First-principles data

formula & space group & functional & result \\
\hline
Sc6IrBi2 & P-62m & r2SCAN & Sc 3d orbital occupancy per atom 1.8; barycentre of the filled part of the Sc 3d band referenced to the Fermi energy -1.79 eV; Ir 5d orbital occupancy per atom 8.0; barycentre of the filled part of the Ir 5d band referenced to the Fermi energy -3.09 eV; Bi 6s orbital occupancy per atom 1.7; barycentre of the filled part of the Bi 6s band referenced to the Fermi energy -11.64 eV \\
C13H14BrNO & P-1 & r2SCAN+rVV10 & N 2p orbital occupancy per atom 3.7; normalized first moment of the occupied N 2p projected density of states about the VBM -5.89 eV; Br 4p orbital occupancy per atom 5.0; normalized first moment of the occupied Br 4p projected density of states about the VBM -2.92 eV \\